{"compound": "ScZrN", "space_group": "P6̄m2, no. 187", "method": "r²SCAN", "unit cell volume (6 atoms) [Å³]": 95.52, "volume per atom [Å³]": 15.92}